Computed values

formula  symmetry  system  theory  remark  result  experimental value
MgNb2O4  #57  -  DFT (r2SCAN)  -  energy above hull 37 meV/atom; cohesive energy 6.42 eV/atom; density 5.73 g/cm³  -
SrLiAs  P63/mmc  -  vdW-DF-C09  -  elastic Debye temperature 351.6 K  -
C6H6AgLiN4  #14  -  r2SCAN+rVV10  -  formation energy -0.01 eV/atom  -
SnSO4  #2  -  r2SCAN+rVV10  -  energy above hull 63 meV/atom; cohesive energy 4.50 eV/atom; density 4.16 g/cm³; formation energy with spin-orbit coupling -1.501 eV/atom  SnSO4 (Pnma): formation enthalpy = -1.532 eV/atom (298.15 K); SnSO4 (orthorhombic, Pnma): density = 4.15 g/cm³ (298 K)
Hf2ZrNb  P4/mmm  -  DFT (r2SCAN)  -  sizes of spin moments (with spin-orbit coupling, Zr) 0.23 μB; sizes of spin moments (with spin-orbit coupling, Nb) 0.38 μB  -
BaSiF6  #166  interstitial F (F_i)  r2SCAN with HSE06 band edges  -  transition level above valence band (+1/0) 1.13 eV; transition level below conduction band (+1/0) 9.03 eV; transition level above valence band (0/-1) 3.54 eV; transition level below conduction band (0/-1) 6.62 eV  -
TlBiSnS3  #11  -  r2SCAN+rVV10  -  electrons per atom (filled shells, Tl 6s) 1.9; band centre from the valence band top (filled shells, Tl 6s) -4.64 eV; electrons per atom (filled shells, Tl 6p) 1.0; electrons per atom (filled shells, Bi 6s) 2.0; band centre from the valence band top (filled shells, Bi 6s) -10.22 eV; electrons per atom (filled shells, Bi 6p) 2.2  -
Sr2CaAl  P4mm  -  HISS  without LO-TO splitting  highest zone-center phonon 192 cm-1  -
Ba2CuAu2  #12  -  DFT (r2SCAN)  -  elastic constant (C46) 1.3 GPa  -
ZnGa2Se4  #111  Se on the Zn site (SeZn)  r2SCAN with HSE06 band edges  -  transition level above valence band (+2/+1) 0.37 eV; transition level below conduction band (+2/+1) 1.80 eV; transition level above valence band (+1/0) 0.73 eV; transition level below conduction band (+1/0) 1.44 eV; transition level above valence band (0/-1) 1.70 eV; transition level below conduction band (0/-1) 0.47 eV  -
YBiTe3  #160  -  r2SCAN+D4  -  magnetic moment 0.00 μB/atom  -
Ho2O2(SO4)  #15  -  DFT (r2SCAN)  -  rms displacement along one axis at 0 K (Ho) 0.030 Å; rms displacement along one axis at 0 K (S) 0.039 Å; rms displacement along one axis at 0 K (O) 0.056 Å  -
cubic perovskite CsCdF3  #221  -  DFT (r2SCAN)  -  mean on site force constant (Cs) 42 N/m; mean on site force constant (Cd) 167 N/m; mean on site force constant (F) 68 N/m  -
CsSc16Hf12B6S24  #10  -  r2SCAN+rVV10  -  volume 17.9 Å³/atom  -
D03 Fe3Ga  #225  applied [001]–[110] shear of +6.75%  hybrid DFT (HSE06)  doubtful: the cells may be in different spin or electronic states, so their differences needn't come from the stated change; without LO-TO splitting  highest zone-center phonon 280 cm-1  -
SiH3F  #14  -  r2SCAN+rVV10  -  electrons per atom (filled shells, Si 3p) 1.9; band centre from the valence band top (filled shells, Si 3p) -1.76 eV; electrons per atom (filled shells, H 1s) 1.1; band centre from the valence band top (filled shells, H 1s) -1.73 eV; electrons per atom (filled shells, F 2p) 5.6; band centre from the valence band top (filled shells, F 2p) -3.53 eV  -
Ca3NTe  #221  -  DFT (r2SCAN)  -  interband ε2 (0.5 eV) 21; interband ε2 (0.75 eV) 14; interband ε2 (1 eV) 3.5; interband ε2 (1.25 eV) 1.8; interband ε2 (1.5 eV) 2.0; interband ε2 (2 eV) 1.2  -
Cs2PaBr2Cl4  #12  -  r2SCAN+rVV10  -  electrons per atom (filled shells, Cs 5p) 6.0; band centre from the valence band top (filled shells, Cs 5p) -8.80 eV; electrons per atom (filled shells, Pa 6d) 2.2; electrons per atom (filled shells, Pa 5f) 1.8; band centre from the valence band top (filled shells, Pa 5f) -1.56 eV; electrons per atom (filled shells, Br 4p) 5.4  -
Rb2NpF7  #15  -  DFT (r2SCAN)  -  sizes of spin moments (with spin-orbit coupling, Np) 1.65 μB; net spin moment (with spin-orbit coupling) 1.87 μB per formula unit  -
Al4NAs3  #38  -  hybrid DFT (HSE06)  -  lowest optical phonon at the zone centre (negative if imaginary) 64.24 cm⁻¹  -
NbAu2 (11-20) grown on SrMg2As2 (10-11)  -  -  r2SCAN+rVV10  this method failed a lab check: work of separation  work of separation 1.48 J/m²  -
Co2Ga3  #164  -  DFT (LDA)  -  volume 12.8 Å³/atom  -
ordered Ga0.5Al0.5N  #26  -  r2SCAN+rVV10  -  magnetic moment 0.00 μB/atom  -
CaNb2Rh3  #123  -  DFT (r2SCAN)  -  interband ε2 (3 eV) 20; interband ε2 (5 eV) 12  -
ZnGa2TeO6  #15  -  DFT (r2SCAN)  -  elastic constant (C44) 59.4 GPa; elastic constant (C55) 50.5 GPa; elastic constant (C66) 39.3 GPa; elastic constant (C15) -3.2 GPa; elastic constant (C25) 17.2 GPa; elastic constant (C35) 11.2 GPa  -
CaPdF4  #140  (100) surface plane  DFT (r2SCAN)  -  surface ionization energy 6.94 eV  -
Fm-3m Pd(100) on P4/nmm ZrS(001)  -  -  r2SCAN+rVV10  -  work of separation 2.30 J/m²; shortest distance across 2.29 Å; contact potential 1.89 eV  -
SrAu4Zn  C2/m  -  DFT (r2SCAN)  -  absorption of a small sphere in water (400 to 700 nm) 29 μm²/μm³; absorption of a small sphere in water (700 to 1350 nm) 3.8 μm²/μm³  -
Ba2GaGeP  #11  -  r2SCAN+rVV10  -  band centre from the valence band top (filled shells, Ge 4s) -7.67 eV; electrons per atom (filled shells, Ge 4p) 3.5; band centre from the valence band top (filled shells, Ge 4p) -1.49 eV; electrons per atom (filled shells, P 3p) 4.6; band centre from the valence band top (filled shells, P 3p) -1.91 eV  -
ordered W0.25Mo0.75S2  #187  (0001) surface plane, terminated by S over Mo, S, S, Mo, S, S and W, from the bulk band edges  r2SCAN+rVV10  -  surface electron affinity 4.43 eV  -
MgTaF6  #12  -  DFT (r2SCAN)  -  cohesive energy with spin-orbit coupling 5.29 eV/atom  -
LaSF  P63/mmc  -  DFT (r2SCAN)  -  field gradient Vzz (S) 0.61 ×10²¹ V/m²; field gradient's asymmetry (S) 0.00; quadrupole coupling size (S) 1.03 MHz; highest NQR line (S) 0.513 MHz  -